We ran DFT (r2SCAN) on ordered Hf₀.₅Ti₀.₅N in No. 164 and found that its density of states within about 0.2 eV of the Fermi level is 0.320 states/eV per atom.